First-principles data

At the r2SCAN+rVV10 level, SrZrSi2O7 (P21/c) shows a net magnetic moment of 0.00 μB/formula unit.
According to r2SCAN, trigonal Rb8Hf4AsF21 (#156) has a total spin moment of 0.00 μB per formula unit.
At the r2SCAN level, rhombohedral FeCrO3 (#155) shows a total magnetic moment per formula unit of 0.00 μB.
At the r2SCAN level, orthorhombic CsSnI3 (#62) shows a total magnetic moment per formula unit of 0.00 μB.
At the r2SCAN level, cubic NaBa4Sb3O12 (#229) shows a net magnetic moment of 0.00 μB/formula unit.
At the r2SCAN level, PrCdZnFeO6 (P21) (remark: 4f moments left out) shows a total spin moment of 0.00 μB/formula unit.
At the PBEsol level, MgSiN2 (R-3m) shows a net moment of 0.00 μB per formula unit.
At the r2SCAN+rVV10 level, monoclinic LiAlAs2O7 (#5) shows a net magnetic moment of 0.00 μB per formula unit.